Computed values

r²SCAN gives BaWO4 (P21/m) a m_h* along b of 1.4 m₀, a hole effective mass at 4° from the normal to the ab plane of 2.5 m₀ and a hole effective mass m_h* at 4° from [100] of 10 m₀.
r²SCAN predicts that YIn(BO3)2 (R-3) has a hole effective mass in the ab plane of 1.5 m₀ and a c-axis hole effective mass of 3.5 m₀.